Computed values

Calculations on Al2Te2BrI (Cm) with PET-OMat-S+D3(BJ) (machine-learned potential) yield a bulk modulus of 14 GPa.